First-principles data

According to vdW-DF2, wolframite-type NiWO4 (remark: not the ground state) has a total magnetic moment of 2.00 μB/formula unit.

According to r2SCAN meta-GGA, CuAl2S4 (space group Fd-3m) (remark: the magnetic order is undecided) has a total magnetic moment of 0.00 μB per formula unit.

At the r²SCAN+U level, Pb2FeVO6 (space group I4mm, #107) shows a total magnetic moment per formula unit of 0.00 μB.

At the r2SCAN meta-GGA level, CsSc2Se3 (space group P-3m1, #164) shows a magnetic moment of 0.00 μB/formula unit.

At the LDA+U level, MgCoAl4O8 (space group F-43m, #216) (remark: another spin order may be lower) shows a total magnetic moment of 3.00 μB/formula unit.

At the GGA-PBE level, Zr3RuFe (space group P6_3/m, #176) shows a net magnetic moment per f.u. of 0.00 μ_B.

According to r2SCAN meta-GGA, K2Sc12Ge3S12 (space group C2/m, #12) has a net magnetic moment of 0.00 μB/formula unit.

According to r2SCAN meta-GGA, LaNiRuGe2 (space group I-4m2, #119) has a total magnetic moment per formula unit of 0.00 μB.

At the GGA-PBEsol level, Ni3H2Se (space group P4/nmm, #129) shows a net moment of 0.00 μB/formula unit.

According to r2SCAN meta-GGA, Ni4B3 (space group P2_1/c, #14) has a total magnetic moment of 0.00 μB per formula unit.

According to GGA-PBEsol, RePt2SSe5 (space group P3m1, #156) (remark: another spin order may be lower) has a total spin moment of 1.04 μB per formula unit.

According to DFT-LDA, LaMn2Ge2 (space group I4/mmm, #139) (remark: other calculations of this phase find no net moment) has a net magnetic moment per f.u. of 3.82 μ_B.

At the GGA-PBE level, CsZnMoF6 (space group Imma, #74) shows a magnetic moment of 0.00 μB/formula unit.

According to HSE06 hybrid DFT, AmP (space group Fm-3m) has a total spin moment of 6.00 μB/formula unit.

At the HSE06 hybrid DFT level, Ba2SrWO6 (space group P2_1/c, #14) shows a total spin moment per formula unit of 0.00 μB.

At the r²SCAN+rVV10 level, Li2MgSnSe4 (space group I-42m, #121) shows a magnetic moment of 0.00 μB per formula unit.

At the DFT-LDA level, Co2Ag3 (space group R-3m) (remark: another spin order may be lower) shows a total magnetic moment per formula unit of 3.40 μB.

At the GGA-PBEsol level, Sr2CuSeO6 (space group I4/m, #87) (remark: another spin order may be lower) shows a magnetic moment of 1.00 μB/formula unit.

According to r2SCAN meta-GGA, Fe2NiPt (space group P4/mmm, #123) has a total magnetic moment per formula unit of 7.11 μB.

At the GGA-PBE level, CsV2Se4 (space group P-1, #2) shows a total spin moment per formula unit of 3.00 μB.

At the r²SCAN+rVV10 level, ZrOF2·3H2O (space group Cmcm, #63) shows a total magnetic moment of 0.00 μB per formula unit.

At the r2SCAN meta-GGA level, Be4In3Al5S16 (space group R-3m, #166) shows a magnetic moment of 0.00 μB per formula unit.

According to GGA-PBEsol, CrFe (space group Pm-3m, #221) (remark: another spin order may be lower) has a total spin moment of 1.85 μB/formula unit.

According to vdW-DF, CsCrCl3 (space group C2/m, #12) (remark: not the ground state) has a magnetic moment of 4.0 μB per formula unit.